Simulation summary

compound & space group & case & method & result & experiment \\
\hline
ZrNb2Fe4Ni & R3m, #160 & double counting: fixed, bands: pbesol, kelvin: 600 & PBEsol+DMFT at 600 K with a fixed double counting, paramagnetic & paramagnet's gap by DMFT 0.0 eV; mass enhancement by DMFT 1.88; electronic heat capacity coefficient γ by DMFT, per formula unit 60.5 mJ/(mol K²); paramagnet's largest lasting local moment along one axis by DMFT 0.94 μB; largest instantaneous local moment along one axis by DMFT 2.04 μB & - \\
W3Mo & I4/mmm, #139 & - & PBEsol with spin–orbit coupling & electron phonon coupling lambda 0.29; three lowest branches share of lambda 12 %; superconducting temperature 0.00 K; superconducting temperature anisotropic 0.00 K; Sommerfeld coefficient with phonon enhancement 5.3 mJ/(K² mol of formula units); states of both spins at Fermi level 0.44 per eV per atom & - \\
YPdGa & Pnma & - & r2SCAN+rVV10 & bulk modulus 107 GPa & - \\
SrAlSiN3 & P2_1, #4 & - & diffusion Monte Carlo on cohesion (with LDA's fixed nodes, against r2SCAN+rVV10) & correction by diffusion Monte Carlo to the cohesive energy -0.16 eV per atom & - \\
In2Se5 & Cc, #9 & electron carriers & HSE06 with spin–orbit coupling & highest power factor over relaxation time (300 K) 4.0 ×10¹⁰ W/(m K² s); highest power factor over relaxation time (600 K) 11 ×10¹⁰ W/(m K² s); highest power factor over relaxation time (900 K) 18 ×10¹⁰ W/(m K² s) & - \\
L12 lanthanum tristannide & - & - & r2SCAN meta-GGA & resistivity at 300 K 27 μΩ cm & resistivity = 19.5 μΩ cm (AuCu3 type, single crystal, 300 K, four-probe dc) \\
MgZn2Se3 & Cc & F on Se's site, site 4a at 0.37 0.41 0.12, in the growth that favours it most & r2SCAN with HSE06 band edges & formation energy with Fermi level at valence band top (charge +1) -0.24 eV; formation energy with Fermi level at valence band top (charge 0) 2.42 eV; formation energy with Fermi level at valence band top (charge -1) 4.13 eV & - \\
Ag7Zn5In & Imm2, #44 & - & r2SCAN meta-GGA & reflectance (450 nm) 78 %; reflectance (550 nm) 78 %; reflectance (633 nm) 79 %; reflectance (650 nm) 79 % & - \\